crystal & symmetry & functional & result \\
\hline
Cd$_6$SSe$_5$ & P31m & PBEsol & unit cell volume (12 atoms) 331.7 Å³ \\
Na$_4$IrO$_5$ & P-1 & r²SCAN & unit cell volume 235.8 Å³; number of atoms in the cell 20 \\
ScCr$_2$Ga$_4$ & I4/mmm & r²SCAN & unit cell volume (14 atoms) 221.5 Å³ \\
ordered MgS$_{0.8}$Te$_{0.2}$ & R-3m & LDA & conventional cell volume (hexagonal axes) 566.4 Å³; number of atoms in the cell 30 \\
B$_2$NP & P3m1 & LDA & conventional cell volume (12 atoms) 118.9 Å³ \\
HgZnSSe & P222$_1$ & Stillinger-Weber (force field) & volume of the conventional unit cell 191.0 Å³; number of atoms in the cell 8; volume per atom 23.88 Å³ \\
TaVIr$_6$Al$_4$ & I4/mmm & PBEsol & unit cell volume 330.5 Å³; number of atoms in the cell 24; volume per atom 13.77 Å³ \\
BaPd2O4 & P21/m & MACE-MPA-0 (machine-learned potential) & conventional cell volume (Z = 2) 208.5 Å³ \\
TaVPt2 & P4/mmm & PET-OMat-S (machine-learned potential) & volume of the conventional unit cell 184.4 Å³; number of formula units Z 3; volume per atom 15.37 Å³ \\
MgCd$_4$Se$_2$Te$_3$ & Cm & MACE-MPA-0+D3(BJ) (machine-learned potential) & unit cell volume 639.8 Å³; number of atoms in the cell 20 \\
NiIr7 & Fm-3m & r²SCAN & cell volume (Z = 4) 445.1 Å³; volume per atom 13.91 Å³ \\
MgCdZn$_2$Te$_4$ & P-42m & SevenNet-0 (machine-learned potential) & unit-cell volume (8 atoms) 258.7 Å³ \\